According to r2SCAN+D3(BJ)-ATM, Hg₃Zn₃S₄Se₂ (space group P1) has a Hg₃S₂Se–Zn₃S₂Se mixing energy (Cm endmembers as reference) of 17.60 meV per atom.